{"compound": "tetragonal Li2MgSiSe4", "space_group": "No. 82", "method": "r2SCAN+rVV10", "mass density [g/cm3]": 3.39, "formation energy with respect to competing phases [meV/atom]": 6, "cohesion energy [eV per atom]": 3.71}
{"compound": "triclinic K4SnO4", "space_group": "No. 2", "experiment": "density 3.12 g/cm³", "method": "r2SCAN+rVV10", "mass density [g/cm3]": 3.19, "formation energy with respect to competing phases [meV/atom]": -81, "cohesion energy [eV per atom]": 3.78}
{"compound": "triclinic S3O8", "space_group": "No. 1", "method": "r2SCAN+rVV10", "mass density [g/cm3]": 2.37, "cohesion energy [eV per atom]": 4.01}
{"compound": "Li2ZrV2O5", "space_group": "C2/m", "method": "r2SCAN", "mass density [g/cm3]": 4.97, "cohesion energy [eV per atom]": 5.92}
{"compound": "cubic NaSrP", "space_group": "No. 216", "method": "r2SCAN+rVV10", "mass density [g/cm3]": 2.72, "formation energy with respect to competing phases [meV/atom]": 31, "cohesion energy [eV per atom]": 3.17}
{"compound": "NaVSe2", "space_group": "P2/c", "experiment": "NaVSe2 (type II, NaCrS2 type, R-3m): density 4.63 g/cm³ (300 K, X-ray density, X-ray diffraction)", "method": "PBE", "mass density [g/cm3]": 4.58, "formation energy with respect to competing phases [meV/atom]": -4, "cohesion energy [eV per atom]": 3.80, "electronic DOS g(EF) [per eV per atom]": 0.55}
{"compound": "Zr5Pb3", "space_group": "P63/mcm", "method": "r2SCAN", "mass density [g/cm3]": 9.47, "formation energy with respect to competing phases [meV/atom]": -15, "cohesion energy [eV per atom]": 4.99, "electronic DOS g(EF) [per eV per atom]": 0.55}
{"compound": "hexagonal YbCuAs", "space_group": "No. 189", "method": "r2SCAN", "mass density [g/cm3]": 9.44, "cohesion energy [eV per atom]": 3.82, "electronic DOS g(EF) [per eV per atom]": 0.086}